Simulation summary

- BiTeSe₄ (P2/m, #10): r²SCAN+rVV10, harmonic ratio of the lowest phonon gap's upper edge to its lower (1 if there is no gap) by r2SCAN 1, zero-point energy by r2SCAN 19.5 meV per atom, vibrational entropy at 298 K by r2SCAN 270.0 J/(mol K)
- MnTaO₄ (P1̄, #2): harmonic phonons (r²SCAN, with PBEsol+U's Born charges) ratio of the lowest phonon gap's upper edge to its lower (1 if there is no gap) by r2SCAN 1.01, zero-point energy by r2SCAN 70.7 meV per atom, vibrational entropy at 298 K by r2SCAN 106.8 J/(mol K), harmonic heat capacity at 298 K by r2SCAN 111.6 J/(mol K)